Calculated properties

| Formula | Space group | Theory | Net moment [μB/atom] |
|---|---|---|---|
| PtTe₅ | No. 164 | r2SCAN+rVV10 | 0.00 |